Calculated properties

r2SCAN meta-GGA run on tetragonal Ba2YTaO6 finished: total magnetic moment = 0.00 μB/formula unit
AM05 run on KEuSiS4 (P21) finished: total magnetic moment = 6.00 μB/formula unit
OFR2 run on pyrite-type RhSe2 (Pa-3) finished: total magnetic moment = 0.00 μB/formula unit
r²SCAN+rVV10 run on Cs2LiPdCl6 (P4/mmm) finished: total magnetic moment = 0.00 μB/formula unit
r²SCAN+rVV10 run on BaSr15O16 (Im-3m) finished: total magnetic moment = 0.00 μB/formula unit
r²SCAN+rVV10 run on LaRhBi (F-43m, No. 216) (remark: the magnetic order is undecided) finished: total magnetic moment = 0.40 μB/formula unit
r2SCAN meta-GGA run on Ca2Rh3Ga (R-3m, No. 166) finished: total magnetic moment = 0.00 μB/formula unit
PBE0 run on BaMnF4 (Cmc21) (remark: in its own antiferromagnetic order) finished: total magnetic moment = 0.00 μB/formula unit
r2SCAN meta-GGA run on Rh4Pt5 (I4/mmm, No. 139) finished: total magnetic moment = 4.83 μB/formula unit
r2SCAN meta-GGA run on BeCN2 (Pca21, No. 29) finished: total magnetic moment = 0.00 μB/formula unit
DFT (PBEsol) run on HgFeC4N4S4 (I-4, No. 82) (remark: other calculations of this phase find no net moment) finished: total magnetic moment = 4.00 μB/formula unit
r2SCAN meta-GGA run on Fe2CoPd5 (Pbam, No. 55) finished: total magnetic moment = 10.3 μB/formula unit
DFT-LDA run on Fe6GaSn (P4/mmm, No. 123) (remark: another spin order may be lower) finished: total magnetic moment = 13.69 μB/formula unit
r²SCAN+rVV10 run on SbTe2 (P21/c, No. 14) finished: total magnetic moment = 0.00 μB/formula unit
r²SCAN50 run on CsRbNiO2 (Cmcm, No. 63) (remark: another spin order may be lower) finished: total magnetic moment = 2.0 μB/formula unit
r2SCAN meta-GGA run on Ca3MgO4 (Cmmm, No. 65) finished: total magnetic moment = 0.00 μB/formula unit